{"compound": "Zr2I3Cl3", "space_group": "P-62m", "method": "r²SCAN+rVV10", "electron effective mass [m_0]": 2.00}
{"compound": "NbTi₂Se₆", "space_group": "No. 12", "method": "r²SCAN+rVV10", "monolayer thickness excluding van der Waals radii [Å]": 3.19, "monolayer strain on release from the crystal [%]": 0.0, "interlayer d-spacing of the bulk [Å]": 6.33, "minimum interatomic separation between neighbouring layers [Å]": 3.75}
{"compound": "Co₅Ta₄As₅", "space_group": "No. 82", "system": "electrons in the conduction band", "method": "r²SCAN+SOC", "remark": "The undoped crystal's own electrons and holes change the coefficient by 10 μV/K or more up to 10¹⁸ per cm³ at 900 K, and the second set's often at heavier doping and lower temperature too. Those values hang on the gap, and on giving electrons and holes the same relaxation time. r2SCAN usually makes a gap too narrow. HSE06 gives these bands a gap of 1.81 eV", "Seebeck coefficient at 600 K and a carrier concentration of 1e+18 cm⁻³ [μV K⁻¹]": -780, "Seebeck coefficient at 600 K and a carrier concentration of 1e+19 cm⁻³ [μV K⁻¹]": -582, "Seebeck coefficient at 600 K and a carrier concentration of 1e+20 cm⁻³ [μV K⁻¹]": -384, "Seebeck coefficient at 600 K and a carrier concentration of 1e+21 cm⁻³ [μV K⁻¹]": -190}
{"compound": "Cd4ZnS4Te", "space_group": "I-4m2", "system": "(100) surface, 4.1 Å film", "method": "PBEsol", "surface IP [eV]": 5.1}